First-principles data

According to r2SCAN meta-GGA, Ca2PtRhSi2 (space group P2_1/m) has a volume of the conventional unit cell of 237.8 Å³, a number of atoms in the cell of 12 and a volume per atom of 19.81 Å³.

At the DFT (PBEsol) level, MgSi10C10 (space group P3m1) shows a volume of the conventional unit cell of 221.8 Å³ and a number of atoms in the cell of 21.

At the rev-vdW-DF2 level, HRhS2 (space group Pmn2_1) shows a volume of the conventional unit cell (Z = 2) of 127.3 Å³.

According to WC, Rb2PbSe2O8 (space group R-3m) has a volume of the conventional unit cell (hexagonal axes, Z = 3) of 635.8 Å³.

According to DFT (PBE), GeTe (space group P6_3/mmc) has a volume of the conventional unit cell (4 atoms) of 111.0 Å³.

According to r2SCAN meta-GGA, CdZnSiO4 (space group P2/m) has a volume of the conventional unit cell of 140.1 Å³ and a number of atoms in the cell of 14.

At the HSE12s level, Mn5Pt4Au (space group P4/mmm) (remark: not the ground state) shows a volume of the conventional unit cell (10 atoms) of 159.4 Å³ and a volume per atom of 15.94 Å³.

According to r2SCAN+rVV10, SrHg2F6 (space group P-6) has a volume of the conventional unit cell (Z = 1) of 118.3 Å³.

According to r2SCAN meta-GGA, ScHfZrN3 (space group P3m1) has a volume of the conventional unit cell of 70.02 Å³, a number of atoms in the cell of 6 and a volume per atom of 11.67 Å³.

According to DFT (PBEsol), InGa2SbAs4 (space group Pmm2) has a volume of the conventional unit cell (Z = 1) of 213.1 Å³ and a volume per atom of 26.64 Å³.

At the r2SCAN meta-GGA level, V2Se3 (space group P2_1/m) shows a volume of the conventional unit cell (Z = 2) of 183.8 Å³.

According to r2SCAN meta-GGA, ZrNiBN (space group P4/nmm) has a volume of the conventional unit cell (8 atoms) of 81.28 Å³ and a volume per atom of 10.16 Å³.